Computed values

cubic NdOF (No. 216) was studied in the Bethe-Salpeter equation (on r2SCAN's bands), where its E_b^BSE (lowest singlet exciton) equals 1.235 eV, its E(first bright exciton) − E(S_1) equals 99 meV, its splitting between the lowest singlet and the first non-dark singlet equals 99 meV, its total oscillator strength density of the lowest-lying bright exciton equals 5.87 per nm³, its oscillator strength of the first bright exciton along its strongest polarization direction equals 5.9 per nm³ and its exciton singlet–triplet splitting equals 158.1 meV.
tetragonal Mg2SmH7 (No. 92) was studied in the Bethe-Salpeter equation (on r2SCAN's bands), where its E_b^BSE (lowest singlet exciton) equals 0.285 eV, its exciton singlet–triplet splitting equals 62.7 meV, its oscillator strength of the first bright exciton along its strongest polarization direction equals 0.6 per nm³, its total oscillator strength density of the lowest-lying bright exciton equals 0.20 per nm³, its splitting between the lowest singlet and the first non-dark singlet equals 12 meV and its E(first bright exciton) − E(S_1) equals 12 meV.
Within the Bethe-Salpeter equation (on r2SCAN's bands), hexagonal SrO (No. 194) (gap: G0W0) is found to have an E_b^BSE (lowest singlet exciton) of 0.522 eV, a splitting between the lowest singlet and the first non-dark singlet of 0.000 meV and an exciton singlet–triplet splitting of 41.3 meV.
K2PtS2 (Immm) was studied in the Bethe-Salpeter equation (on r2SCAN's bands), where its E_b^BSE (lowest singlet exciton) equals 0.956 eV, its E(first bright exciton) − E(S_1) equals 593 meV, its splitting between the lowest singlet and the first non-dark singlet equals 588 meV, its total oscillator strength density of the lowest-lying bright exciton equals 0.17 per nm³, its oscillator strength of the first bright exciton along its strongest polarization direction equals 0.5 per nm³ and its exciton singlet–triplet splitting equals 326.7 meV.
orthorhombic GeSe3 (No. 57) was studied in the Bethe-Salpeter equation (on r2SCAN's bands), where its E_b^BSE (lowest singlet exciton) equals 0.135 eV, its splitting between the lowest singlet and the first non-dark singlet equals 0.000 meV and its exciton singlet–triplet splitting equals 15.9 meV.